Computed values

According to r²SCAN, L21 LaAu2In has an average atomic basin volume of lanthanum from Bader analysis of 20.3 Å³, an average atomic basin volume of gold from Bader analysis of 25.8 Å³ and an average atomic basin volume of indium from Bader analysis of 21.4 Å³.
According to r2SCAN+U, Na3SmMn3O3(AsO4)3 (P63/m, #176) has an average atomic basin volume of sodium from Bader analysis of 9.4 Å³, an average atomic basin volume of samarium from Bader analysis of 15.0 Å³, an average atomic basin volume of manganese from Bader analysis of 7.8 Å³, an average atomic basin volume of arsenic from Bader analysis of 7.6 Å³ and an average atomic basin volume of oxygen from Bader analysis of 15.1 Å³.
At the r²SCAN level, ordered Cs0.5Rb1.5CdGe (Pm, #6) shows an average atomic basin volume of cesium from Bader analysis of 42.0 Å³, an average atomic basin volume of rubidium from Bader analysis of 33.1 Å³, an average atomic basin volume of cadmium from Bader analysis of 36.9 Å³ and an average atomic basin volume of germanium from Bader analysis of 46.4 Å³.
At the r2SCAN+rVV10 level, BaGeS3 (P21/c, #14) shows an average atomic basin volume of barium from Bader analysis of 28.1 Å³, an average atomic basin volume of germanium from Bader analysis of 12.5 Å³ and an average atomic basin volume of sulfur from Bader analysis of 30.2 Å³.
According to r²SCAN, Au7Sn3 (C2/m, #12) has an average atomic basin volume of gold from Bader analysis of 21.1 Å³ and an average atomic basin volume of tin from Bader analysis of 18.9 Å³.
According to r²SCAN, Sr2Rh5B4 (Fmmm, #69) has an average atomic basin volume of strontium from Bader analysis of 16.6 Å³, an average atomic basin volume of rhodium from Bader analysis of 17.3 Å³ and an average atomic basin volume of boron from Bader analysis of 9.3 Å³.
At the r²SCAN level, LaNi2Al3 (Cmcm, #63) shows an average atomic basin volume of lanthanum from Bader analysis of 23.1 Å³, an average atomic basin volume of nickel from Bader analysis of 22.3 Å³ and an average atomic basin volume of aluminum from Bader analysis of 11.1 Å³.
According to r2SCAN+U+rVV10, TlAgCo2Br6 (C2/c) has an average atomic basin volume of thallium from Bader analysis of 30.8 Å³, an average atomic basin volume of silver from Bader analysis of 21.1 Å³, an average atomic basin volume of cobalt from Bader analysis of 13.9 Å³ and an average atomic basin volume of bromine from Bader analysis of 35.2 Å³.